Simulation summary

CdTe (001) covered by Dy was studied in r2SCAN with HSE06 band edges (remark: this method failed a lab check: a barrier's change between two contacts on one III–V crystal; this method failed a lab check: a barrier's change between two nitrides or other such compounds on Si or Ge; 4f levels left out), where its E$_c$ − E$_F$ at the interface equals -0.15 eV and its E$_F$ − E$_v$ at the interface equals 1.39 eV.